First-principles data

With r2SCAN+U shifted to the HSE06 gap, we obtain for Sr₃Ga₈Ti₃O₂₀ [P-1] a calculated blueshift of the absorption onset from the bandgap of 0.21 eV, a photon energy hν at the 10 per micron onset of direct absorption of 1.87 eV, a linear absorption coefficient (direct transitions, 589 nm) of 2.5 per μm and an ideal solar cell efficiency for a 0.5 μm thick absorber with direct absorption only of 13.9 %.
Calculations on Sn₄Te₄SSe₃ [Cm] with LDA yield a mean density of states in a window of roughly ±0.4 eV centred on EF of 0.467 states/eV per atom and a mixing energy relative to Sn₄S₅Se₃ and Sn₄Te₅Se₃ in the P3m1 structure of 15.25 meV per atom.
With r2SCAN + spin-orbit coupling, we obtain for free carriers (electrons) in Ag₃HfF₇ [Cm] a highest power factor normalised by the relaxation time at 300 K of 3.4 ×10¹⁰ W/(m K² s), a highest power factor normalised by the relaxation time at 600 K of 9.4 ×10¹⁰ W/(m K² s) and a highest power factor normalised by the relaxation time at 900 K of 17 ×10¹⁰ W/(m K² s).
Calculations on Rb3Ac2ScS6 [C2/m] with HSE06 yield a calculated lowest direct bandgap of 3.56 eV, a bandgap calculated with spin–orbit coupling (SOC) of 3.33 eV and a calculated minimum vertical band gap in the presence of SOC of 3.47 eV.